Simulation summary

| Formula | Space group | Functional | Re(ε) at 633 nm | Imaginary dielectric function ε2(633 nm) |
|---|---|---|---|---|
| Eu3 In1 P3 | Pnma | r²SCAN+rVV10 | 9.7 | 3.3 |
| Mg4Pd5In | P4/mmm | r²SCAN | -8.9 | 6.5 |
| B2 ZrCo | Pm-3m | r²SCAN | 8.5 | 16 |
| Al4 Pd1 Ti3 | P4/mmm | r²SCAN | -1.6 | 18 |
| Ag1 Pt2 Sr5 | I4/mcm | r²SCAN | -5.3 | 11 |
| Cu1 Mg1 Sr2 Zn2 | Ibam | r²SCAN | -8.5 | 15 |
| Pt1 Ru1 Ti1 | Amm2 | r²SCAN | 9.9 | 39 |
| Ce1 Hg1 La1 O2 | I4mm | r²SCAN | 0.71 | 4.0 |
| niobium triselenide | P2_1/m | r²SCAN+rVV10 | 4.1 | 5.8 |
| HfGe | P63/mmc | r²SCAN | 4.0 | 18 |
| Pd3AgAu4 | C2/m | r²SCAN | -7.5 | 16 |
| Cu2 Y1 Zn5 | Immm | r²SCAN | -16 | 12 |